compound & symmetry & functional & remark & result \\
\hline
Ba(PF$_6$)$_2$ & P$\bar{4}$m2 & r2SCAN and r2SCAN+rVV10 & signs depend on the cell's orientation & r51 (ionic) 1.92 pm/V; r13 (ionic) 0.87 pm/V \\
Zn$_2$BeO$_3$ & Imm2 & r2SCAN meta-GGA & signs depend on the cell's orientation & r51 (ionic) -0.95 pm/V; r13 (ionic) -0.50 pm/V; r23 (ionic) 0.98 pm/V; r42 (ionic) 0.68 pm/V; r33 (ionic) 0.05 pm/V \\
SnGe$_4$O$_9$ & C2 & r2SCAN meta-GGA & signs depend on the cell's orientation & r61 (ionic) -13.1 pm/V; r63 (ionic) -7.20 pm/V; r22 (ionic) -5.57 pm/V; r41 (ionic) -4.59 pm/V; r43 (ionic) -3.95 pm/V; r12 (ionic) -2.72 pm/V \\
CaCO$_3$ & P321 & r2SCAN meta-GGA & signs depend on the cell's orientation & r11 (ionic) -0.51 pm/V; r41 (ionic) 0.83 pm/V \\
InAlP$_2$ & P$\bar{4}$m2 & r2SCAN meta-GGA & signs depend on the cell's orientation & r51 (ionic) -0.29 pm/V; r13 (ionic) -0.48 pm/V \\
W$_2$MoTe$_6$ & P3m1 & r2SCAN and r2SCAN+rVV10 & signs depend on the cell's orientation & r33 (ionic) -0.04 pm/V; r22 (ionic) 0.03 pm/V; r51 (ionic) 0.00 pm/V; r13 (ionic) 0.00 pm/V \\
BaSr$_2$Y$_6$O$_{12}$ & P$\bar{6}$ & r2SCAN meta-GGA & signs depend on the cell's orientation & r22 (ionic) 0.51 pm/V; r11 (ionic) -0.04 pm/V \\
LiNb$_3$O$_8$ & Cm & r2SCAN meta-GGA & signs depend on the cell's orientation & r62 (ionic) -11.0 pm/V; r42 (ionic) 5.10 pm/V; r11 (ionic) -3.11 pm/V; r33 (ionic) 4.39 pm/V; r51 (ionic) -2.50 pm/V; r21 (ionic) -2.02 pm/V \\
BeSiSb$_2$ & I$\bar{4}$2d & r2SCAN and r2SCAN+rVV10 & signs depend on the cell's orientation & r63 (ionic) 0.05 pm/V; r41 (ionic) 0.07 pm/V \\
InSbSe3 & Cmc21 & r2SCAN and r2SCAN+rVV10 & signs depend on the cell's orientation & r33 (ionic) -9.04 pm/V; r51 (ionic) 8.29 pm/V; r13 (ionic) 5.96 pm/V; r23 (ionic) -1.43 pm/V; r42 (ionic) -0.78 pm/V \\
Si2Te3S & Cm & r2SCAN and r2SCAN+rVV10 & signs depend on the cell's orientation & r11 (ionic) 0.12 pm/V; r33 (ionic) -0.31 pm/V; r31 (ionic) 0.01 pm/V; r42 (ionic) -0.13 pm/V; r23 (ionic) -0.18 pm/V; r13 (ionic) -0.37 pm/V \\
Ag2GaAlO4 & I-4 & r2SCAN meta-GGA & signs depend on the cell's orientation & r63 (ionic) 4.17 pm/V; r41 (ionic) 0.03 pm/V; r13 (ionic) 0.26 pm/V; r51 (ionic) 0.22 pm/V \\
LiAlSe2 & #33 & r2SCAN meta-GGA & signs depend on the cell's orientation & r42 (ionic) -0.24 pm/V; r51 (ionic) -0.31 pm/V; r23 (ionic) -0.28 pm/V; r13 (ionic) -0.34 pm/V; r33 (ionic) 0.91 pm/V \\
SrHgGeSe$_4$ & Ama2 & r2SCAN and r2SCAN+rVV10 & signs depend on the cell's orientation & r33 (ionic) -1.86 pm/V; r23 (ionic) -0.14 pm/V; r13 (ionic) -0.51 pm/V; r42 (ionic) -0.06 pm/V; r51 (ionic) 1.53 pm/V \\
C$_2$H$_9$Ag$_2$N$_2$S$_3$Sb & Pc & r2SCAN and r2SCAN+rVV10 & signs depend on the cell's orientation & r11 (ionic) 3.58 pm/V; r31 (ionic) 1.69 pm/V; r53 (ionic) 0.83 pm/V; r62 (ionic) -0.41 pm/V; r13 (ionic) 1.16 pm/V; r51 (ionic) 0.36 pm/V \\
La2AgCuO2Te2 & P-4m2 & r2SCAN meta-GGA & signs depend on the cell's orientation & r13 (ionic) 1.55 pm/V; r51 (ionic) -1.05 pm/V \\
YBiTe$_3$ & R3m & r2SCAN and r2SCAN+rVV10 & signs depend on the cell's orientation & r33 (ionic) 12.8 pm/V; r22 (ionic) -6.19 pm/V; r51 (ionic) -4.90 pm/V; r13 (ionic) 2.02 pm/V \\
delta-GaSe & P63mc & r2SCAN and r2SCAN+rVV10 & signs depend on the cell's orientation & r33 (ionic) 0.06 pm/V; r51 (ionic) 0.03 pm/V; r13 (ionic) 0.02 pm/V \\
WO$_3$ & P2$_1$2$_1$2$_1$ & r2SCAN meta-GGA & signs depend on the cell's orientation & r63 (ionic) 0.42 pm/V; r41 (ionic) -0.25 pm/V; r52 (ionic) 0.00 pm/V \\
wurtzite-derived ZnTiN$_2$ & - & r2SCAN meta-GGA & signs depend on the cell's orientation & r33 (ionic) 1.75 pm/V; r23 (ionic) -1.53 pm/V; r42 (ionic) -0.91 pm/V; r51 (ionic) -1.08 pm/V; r13 (ionic) -0.82 pm/V \\
MgTiRhGa & F$\bar{4}$3m & r2SCAN meta-GGA & signs depend on the cell's orientation & r41 (ionic) -0.57 pm/V \\
CaHfGe$_2$O$_7$ & C2 & r2SCAN meta-GGA & signs depend on the cell's orientation & r43 (ionic) -5.09 pm/V; r41 (ionic) 3.90 pm/V; r32 (ionic) -1.28 pm/V; r61 (ionic) 0.92 pm/V; r52 (ionic) 0.67 pm/V; r22 (ionic) -0.68 pm/V \\
α-Ge$_3$N$_4$ & - & r2SCAN meta-GGA & signs depend on the cell's orientation & r11 (ionic) -0.02 pm/V; r13 (ionic) 0.01 pm/V; r51 (ionic) -0.01 pm/V; r33 (ionic) 0.21 pm/V \\
Ba$_2$(TeO$_2$)(TeO$_3$) & Pm & r2SCAN meta-GGA & signs depend on the cell's orientation & r23 (ionic) -0.49 pm/V; r42 (ionic) 1.51 pm/V; r13 (ionic) 0.56 pm/V; r53 (ionic) -0.87 pm/V; r33 (ionic) 0.26 pm/V; r62 (ionic) -0.55 pm/V \\